Computed values

Within DFT-r2SCAN, Au4 Ca1 Y1 Zn2 (space group P4/mmm) is found to have an energy above the convex hull of 106 meV/atom, an E_coh of 3.44 eV per atom, a D(EF) of 0.40 per eV per atom, a γ_band of 7.60 mJ/(mol K²), a crystallographic density Dx of 11.14 g/cc and a formation enthalpy with spin-orbit coupling of -0.583 eV per atom.